First-principles data

According to OFR2, L21 Pd2ZrSn has a cell volume V of 282.4 Å³, a number of atoms in the cell of 16 and a volume per atom of 17.65 Å³.

At the PBE+D3(BJ) level, trigonal MgZn2O3 [P3m1] shows a cell volume V of 72.02 Å³ and a number of formula units Z of 1.

According to r2SCAN meta-GGA, trigonal Sc2Rh3Sn [P-3m1] has a cell volume V of 98.58 Å³ and a number of atoms in the cell of 6.

According to MACE-MPA-0 (machine-learned potential), monoclinic ordered PdGe0.5Si0.5 [P21/m] has a cell volume V (8 atoms) of 124.3 Å³ and a volume per atom of 15.54 Å³.

At the HSE06 hybrid DFT level, orthorhombic CuSn4 [Ccce] shows a cell volume V (20 atoms) of 479.8 Å³.

At the PBE+D3(BJ) level, ZrSe2 [P-3m1] shows a cell volume V of 72.95 Å³ and a number of formula units Z of 1.

According to r2SCAN+U+rVV10, trigonal KPbMn2Br8 [P-3] has a cell volume V (Z = 1) of 393.5 Å³.

At the DFT-LDA level, cubic Sc3Al [Pm-3m] shows a cell volume V of 80.42 Å³ and a number of atoms in the cell of 4.

At the DFT (PBEsol) level, trigonal TaMoCo [P3m1] shows a cell volume V (3 atoms) of 43.84 Å³ and a volume per atom of 14.61 Å³.

According to r2SCAN meta-GGA, triclinic Na2HPO4·H2O [P-1] has a cell volume V of 219.3 Å³ and a number of formula units Z of 2.

According to DFT (PBE), tetragonal NiCu8Sb3 [I-4m2] has a cell volume V of 362.7 Å³ and a number of atoms in the cell of 24.

According to DFT (PBEsol), CuAl2-type CrSb2 [I4/mcm] has a cell volume V of 232.8 Å³ and a number of atoms in the cell of 12.